Computed values

K2BeO2 in P21/c, (010) surface, 8.6 Å film / PBEsol / surface energy γ: 0.41 J/m2
(001)-oriented Ba<sub>2</sub>ZnAsN surface in P2<sub>1</sub>/m, outermost layer Ba, subsurface As / r2SCAN+rVV10 / surface energy γ: 0.64 J/m2
(110)-oriented Ti<sub>3</sub>Co<sub>5</sub> surface in Cmmm / r²SCAN / surface energy γ: 2.75 J/m2
(100)-oriented CrRu<sub>4</sub>Ga<sub>2</sub>Al surface in I4/mmm / r²SCAN / surface energy γ: 2.18 J/m2
CoPt8 in I4/mmm, (100) surface, 8.2 Å film / EAM (force field) / surface energy γ: 2.53 J/m2
(100)-oriented BaCaCdSb<sub>2</sub> surface in Cmc2<sub>1</sub>, d<sub>slab</sub> = 4.7 Å / r2SCAN+D3(BJ)-ATM (remark: doubtful: it includes the strain energy of another functional's geometry) / surface energy γ: 0.80 J/m2
VRhSb in F-43m, (110) surface, 10.6 Å film / WC (remark: doubtful: it includes the strain energy of another functional's geometry) / surface energy γ: 1.37 J/m2
(110)-oriented YTe<sub>2</sub> surface in P4/nmm / r2SCAN+rVV10 / surface energy γ: 0.51 J/m2
(010)-oriented ordered In<sub>0.5</sub>Al<sub>0.5</sub>Cl<sub>2</sub> surface in P2<sub>1</sub>/c / r²SCAN / surface energy γ: 0.05 J/m2
La2Rh in R-3m, (11-20) surface, 8.5 Å film / r²SCAN / surface energy γ: 0.93 J/m2
(10-11)-oriented NbMo<sub>6</sub> surface in R-3m, d<sub>slab</sub> = 7.6 Å / PET-MAD-S 1.6 (machine-learned potential) / surface energy γ: 3.25 J/m2
(110)-oriented half-Heusler ScPtSn surface, d<sub>slab</sub> = 9.0 Å / PBEsol / surface energy γ: 1.37 J/m2
BaNiO2 (barium nickel oxide) in Cmcm, no. 63, (010) face, top layer Ba, then 2 O / r2SCAN+U / surface energy γ: 0.66 J/m2
K3LiSi4 in Pnma, (010) surface, ending in half a plane of Li over K / r²SCAN / surface energy γ: 0.37 J/m2
(100)-oriented Hf<sub>2</sub>Ga<sub>2</sub>Al surface in Fdd2, d<sub>slab</sub> = 11.6 Å / PET-OMAD-S (machine-learned potential) / surface energy γ: 1.70 J/m2
(31-1)-oriented TlSeS surface in C2/c / r2SCAN+rVV10 (remark: perhaps lowered by a distortion) / surface energy γ: 0.27 J/m2
(01-12)-oriented Sm<sub>2</sub>CuIn<sub>3</sub> surface in P3m1 / r²SCAN / surface energy γ: 1.05 J/m2
(101)-oriented Ti<sub>2</sub>VPd surface in P4/mmm / r²SCAN / surface energy γ: 2.10 J/m2
(221)-oriented Sc<sub>4</sub>O surface in Cmce / PBEsol / surface energy γ: 1.25 J/m2
(013)-oriented YCoC surface in Pmmm / r²SCAN / surface energy γ: 1.70 J/m2
Ag2Se in P21/c, (10-4) surface / r²SCAN / surface energy γ: 0.29 J/m2
(010)-oriented Ce<sub>3</sub>SiS<sub>2</sub> surface in Immm / r2SCAN+rVV10 / surface energy γ: 0.86 J/m2
(001)-oriented Sr<sub>3</sub>GaN<sub>3</sub> surface in P2<sub>1</sub>/c / r2SCAN+rVV10 / surface energy γ: 1.04 J/m2
Al2CS in I-42d, (112) surface / r²SCAN (remark: may be polar) / surface energy γ: 2.19 J/m2